With r2SCAN, we obtain for Y4PdS3 (yttrium palladium sulfide) (Cmmm) an elastic tensor component C11 of 141 GPa, an elastic tensor component C12 of 45.7 GPa, an elastic tensor component C13 of 79.8 GPa, an elastic tensor component C22 of 170 GPa, an elastic tensor component C23 of 36.7 GPa and an elastic tensor component C33 of 150 GPa.
Calculations on FeSeO4 (Pmn21) with r2SCAN+U yield an elastic tensor component C11 of 148 GPa, an elastic tensor component C12 of 49.2 GPa, an elastic tensor component C13 of 49.1 GPa, an elastic tensor component C22 of 120 GPa, an elastic tensor component C23 of 52.1 GPa and an elastic tensor component C33 of 127 GPa.
With r2SCAN, we obtain for Cs2Cu3TiF12 (cesium copper titanium fluoride) (P21/c) an elastic tensor component C11 of 55.7 GPa, an elastic tensor component C12 of 20.5 GPa, an elastic tensor component C13 of 20.1 GPa, an elastic tensor component C22 of 68.7 GPa, an elastic tensor component C23 of 17.5 GPa and an elastic tensor component C33 of 61.9 GPa.
With r2SCAN, we obtain for VPd5 intermetallic (Cmmm) an elastic tensor component C44 of 92.9 GPa, an elastic tensor component C55 of 104 GPa and an elastic tensor component C66 of 94.5 GPa.
Calculations on Fe2ZrScGe2C (Cm) with r2SCAN yield an elastic tensor component C44 of 116 GPa, an elastic tensor component C55 of 74.2 GPa, an elastic tensor component C66 of 81.3 GPa, an elastic tensor component C15 of 14.5 GPa, an elastic tensor component C25 of 1.1 GPa and an elastic tensor component C35 of -4.4 GPa.
With r2SCAN, we obtain for ErHg2 intermetallic (P6/mmm) an elastic tensor component C11 of 151 GPa, an elastic tensor component C12 of 74.1 GPa, an elastic tensor component C13 of 44.1 GPa, an elastic tensor component C33 of 98.0 GPa and an elastic tensor component C44 of 27.5 GPa.
Calculations on Zr3Au4Ga2 intermetallic (C2/m) with r2SCAN yield an elastic tensor component C46 of -14.3 GPa.
Calculations on Sr2Ca3Sb4 (strontium calcium antimonide) (P21/c) with r2SCAN+rVV10 yield an elastic tensor component C44 of 26.5 GPa, an elastic tensor component C55 of 21.4 GPa, an elastic tensor component C66 of 24.9 GPa, an elastic tensor component C15 of 3.0 GPa, an elastic tensor component C25 of -4.5 GPa and an elastic tensor component C35 of 2.3 GPa.
Calculations on TaAg3Se2S2 (Cmm2) with r2SCAN+rVV10 yield an elastic tensor component C11 of 36.4 GPa, an elastic tensor component C12 of 25.7 GPa, an elastic tensor component C13 of 10.3 GPa, an elastic tensor component C22 of 41.1 GPa, an elastic tensor component C23 of 11.4 GPa and an elastic tensor component C33 of 52.5 GPa.
Calculations on Co2SrAsN (Cmcm) with r2SCAN yield an elastic tensor component C11 of 168 GPa, an elastic tensor component C12 of 38.5 GPa, an elastic tensor component C13 of 81.6 GPa, an elastic tensor component C22 of 196 GPa, an elastic tensor component C23 of 35.8 GPa and an elastic tensor component C33 of 176 GPa.
With r2SCAN, we obtain for RhPd2Bi4 (C2/m) an elastic tensor component C11 of 134 GPa, an elastic tensor component C12 of 62.2 GPa, an elastic tensor component C13 of 49.2 GPa, an elastic tensor component C22 of 119 GPa, an elastic tensor component C23 of 75.7 GPa and an elastic tensor component C33 of 122 GPa.
Calculations on Sr2FeCrO6 (strontium iron chromium oxide) (P1) with r2SCAN+U yield an elastic tensor component C45 of 1.7 GPa, an elastic tensor component C46 of 5.7 GPa and an elastic tensor component C56 of 11.2 GPa.
With r2SCAN+U, we obtain for infinite-layer NiNdO2 an elastic tensor component C11 of 347 GPa, an elastic tensor component C12 of 145 GPa, an elastic tensor component C13 of 65.7 GPa, an elastic tensor component C33 of 269 GPa, an elastic tensor component C44 of 54.9 GPa and an elastic tensor component C66 of 102 GPa.
Calculations on SnAu2BaSeS3 (P1) with r2SCAN+rVV10 yield an elastic tensor component C44 of 15.5 GPa, an elastic tensor component C55 of 17.5 GPa, an elastic tensor component C66 of 8.7 GPa, an elastic tensor component C14 of -0.7 GPa, an elastic tensor component C15 of -7.1 GPa and an elastic tensor component C16 of -2.1 GPa.
With r2SCAN, we obtain for NiYSiN (P4/nmm) an elastic tensor component C11 of 225 GPa, an elastic tensor component C12 of 114 GPa, an elastic tensor component C13 of 120 GPa, an elastic tensor component C33 of 339 GPa, an elastic tensor component C44 of 106 GPa and an elastic tensor component C66 of 82.7 GPa.
With r2SCAN+rVV10, we obtain for 6R-TaS2 (R3m) an elastic tensor component C11 of 201 GPa, an elastic tensor component C12 of 53.6 GPa, an elastic tensor component C13 of 8.5 GPa, an elastic tensor component C33 of 48.9 GPa, an elastic tensor component C44 of 15.6 GPa and an elastic tensor component C14 of 4.4 GPa.
Calculations on Hf2Zr (Cmcm) with r2SCAN yield an elastic tensor component C44 of 48.9 GPa, an elastic tensor component C55 of 52.0 GPa and an elastic tensor component C66 of 52.4 GPa.
Calculations on CuRhS2 (copper rhodium sulfide) (P21/m) with r2SCAN yield an elastic tensor component C46 of -1.5 GPa.
Calculations on Pd2AuZn3 intermetallic (P4/mmm) with r2SCAN yield an elastic tensor component C11 of 183 GPa, an elastic tensor component C12 of 128 GPa, an elastic tensor component C13 of 144 GPa, an elastic tensor component C33 of 156 GPa, an elastic tensor component C44 of 67.6 GPa and an elastic tensor component C66 of 54.0 GPa.
Calculations on AlNaP2S6 (Fdd2) with r2SCAN yield an elastic tensor component C11 of 21.4 GPa, an elastic tensor component C12 of 14.5 GPa, an elastic tensor component C13 of 12.5 GPa, an elastic tensor component C22 of 36.9 GPa, an elastic tensor component C23 of 18.7 GPa and an elastic tensor component C33 of 82.6 GPa.
Calculations on Ba3Lu4O9 (R32) with r2SCAN yield an elastic tensor component C11 of 210 GPa, an elastic tensor component C12 of 85.3 GPa, an elastic tensor component C13 of 58.3 GPa, an elastic tensor component C33 of 235 GPa, an elastic tensor component C44 of 44.9 GPa and an elastic tensor component C14 of -6.5 GPa.
Calculations on SiI3 (R-3) with r2SCAN+rVV10 yield an elastic tensor component C11 of 19.6 GPa, an elastic tensor component C12 of 4.8 GPa, an elastic tensor component C13 of 3.0 GPa, an elastic tensor component C33 of 18.6 GPa, an elastic tensor component C44 of 3.9 GPa and an elastic tensor component C14 of 0.3 GPa.
Calculations on Ag3Sn intermetallic (P63/mmc) with r2SCAN yield an elastic tensor component C11 of 114 GPa, an elastic tensor component C12 of 74.1 GPa, an elastic tensor component C13 of 73.6 GPa, an elastic tensor component C33 of 130 GPa and an elastic tensor component C44 of 28.7 GPa.
With r2SCAN, we obtain for AuO (P21/c) an elastic tensor component C11 of 151 GPa, an elastic tensor component C12 of 89.4 GPa, an elastic tensor component C13 of 94.0 GPa, an elastic tensor component C22 of 80.9 GPa, an elastic tensor component C23 of 70.8 GPa and an elastic tensor component C33 of 179 GPa.